First-principles data

Calculations on Li2Mo3Ir15 (space group C2/m) with GGA-PBEsol yield a calculated density of 19.04 g/cm^3 and a N(EF) of 0.67 per eV per atom.

With GGA-PBEsol, we obtain for Nb5Mo2Re (space group P4/mmm) a ρ(300 K) of 7.4 uOhm cm.